Computed values

According to DFT-r2SCAN, Sr2IrO4 (I41/acd) has a density of 7.37 g/cm³.

At the HSE06 + spin-orbit coupling level, p-type conduction in hexagonal In2SrN2 (P6_3/mmc) shows a Seebeck coefficient at 300 K (doping 1e+18 per cm³) of 489 μV/K, a Seebeck coefficient at 300 K (doping 1e+19 per cm³) of 292 μV/K and a Seebeck coefficient at 300 K (doping 1e+20 per cm³) of 113 μV/K.

At the r2SCAN+rVV10 level, monoclinic SnPbGeTe3 (Cm) shows an energy of formation of -0.25 eV per atom.

At the r2SCAN+rVV10 level, monoclinic C2H6N4S (C2/c) shows a nearest neighbours (H–N) of 1.01 Å, a nearest neighbours (C–N) of 1.33 Å and a nearest neighbours (C–S) of 1.74 Å.

According to r2SCAN+rVV10, β-NaFeO2-type InLiSe2 has a quadrupole coupling size (In) of 11.9 MHz and a highest NQR line (In) of 1.90 MHz.

According to DFT-r2SCAN, the (20-1) surface of Y2Sc4Al3C3 (C2/c) (ending in Sc over C and Sc) has a work function of 2.77 eV.

At the DFT-HSE06 level, an aluminum substitutional on boron neighboring a nitrogen antisite on the boron site in hexagonal BN (remark: N_B(+2) may not be converged) shows a binding energy (positive if they attract) (Fermi level at the valence band's top) of 0.94 eV.

At the r2SCAN+rVV10 with HSE06 band edges level, trigonal MgCl2(0001)/trigonal La2O2S(01-11), coincidence cell 3 shows a valence offset (film less substrate) of -3.39 eV and a conduction offset (film less substrate) of -0.470 eV.

At the r2SCAN + spin-orbit coupling level, monoclinic Zr2HfCa3N6 (C2/m) (remark: The undoped crystal's own electrons and holes change the coefficient by 10 μV/K or more up to 10¹⁸ per cm³ at 900 K, and the second set's often at heavier doping and lower temperature too. Those values hang on the gap, and on giving electrons and holes the same relaxation time. r2SCAN usually makes a gap too narrow. HSE06 gives these bands a gap of 1.38 eV) shows a undoped Seebeck coefficient (best conducting, 600 K) of -193 μV/K, a undoped Seebeck coefficient (best conducting, 900 K) of -168 μV/K, a undoped Seebeck coefficient (second, 600 K) of -191 μV/K, a undoped Seebeck coefficient (second, 900 K) of -168 μV/K, a undoped Seebeck coefficient (third, 600 K) of -468 μV/K and a undoped Seebeck coefficient (third, 900 K) of -346 μV/K.

At the DFT-r2SCAN level, rhombohedral Cr2MnSiSe6 (R3) ((0001)-plane biaxial strain: +1%) shows a net moment of 1.10 μB per atom.

According to DFT-PBEsol, a (11-20)-oriented trigonal Ta2CN surface (P3m1) (9.7 Å thick film) has a density of states within about 0.2 eV of the Fermi level of 0.478 states/eV per atom.

At the DFT-r2SCAN level, a (001)-oriented orthorhombic HfMnZnS4 surface (Imma) (outermost layer Hf2S4, subsurface Zn) shows a work function of 4.73 eV.

At the r2SCAN+U level, triclinic W2FeYO8 (P-1) (for T = 300 K) shows a median free path (heat carriers) of 15 nm, a median speed (heat carriers) of 2.3 km/s and a median lifetime (heat carriers) of 6.5 ps.

At the DFT-r2SCAN level, Pd6PtGe2 (R-3m) shows a mean Bader basin volume (Pd) of 16.1 Å³, a mean Bader basin volume (Pt) of 16.9 Å³ and a mean Bader basin volume (Ge) of 12.7 Å³.

According to r2SCAN+D3(BJ), a 2D sheet of rhombohedral VSb3Se8 (R-3m) (2 layers thick) has a net moment of 0.16 μB per atom.

According to DFT-r2SCAN, tetragonal Co2MgLaGe2 (P4mm) has a shear modulus of 39.5 GPa, a Young's modulus of 101 GPa, a Poisson ratio of 0.28, a density of 6.36 g/cm³, a hydrostatic bulk modulus of 77.3 GPa and a universal anisotropy index of 0.64.

According to r2SCAN+rVV10, PtN2O7 (Pc) has a density of 4.32 g/cm³, an energy above competing phases of 40 meV/atom and a cohesive energy of 3.87 eV/atom.

According to r2SCAN+D3(BJ)-ATM, tetragonal AgNaK2O2 (P-4m2) has a highest zone-centre vibration of the computed cell of 340.5 cm⁻¹ and an energy of mixing from KNaO and KAgO in the P4/nmm structure of 7.315 meV/atom.

At the r2SCAN+rVV10 level, monoclinic Ta3Te4S2 (C2/m) shows an elastic constant (C46) of 16.8 GPa.

According to DFT-r2SCAN, BaAlGeH (P3m1) has a strongest Raman line of 227 cm-1, a strongest Raman line percent of area of 38, a strongest Raman line efficiency of 5600 ×10⁻⁹ per cm per sr, a total Raman efficiency of 15000 ×10⁻⁹ per cm per sr and a mean electronic permittivity of 12.33.

At the DFT-r2SCAN level, monoclinic Zn6Ag4F19 (C2) shows a volume of 13.3 Å³ per atom.

According to DFT-r2SCAN, rhombohedral GaY8P3Se4 (R-3m) has a volume of 23.9 Å³ per atom.

According to MS0, tetragonal Hf2Ge (I4/mcm) (uniaxial ε_[100] = +4.5%, ε⊥ = 0) has an energy relative to the unstrained cell of 28.21 meV/atom and a uniaxial stress, positive in tension of 10.18 GPa.

At the DFT-HSE06 level, fluorine in an interstitial position in glassy O71.43Ta28.57 (remark: this method missed its lab check; a learned potential made the glass) shows a standard deviation over sites of the vertical level above valence band (charge 0 to -1) of 0.16 eV.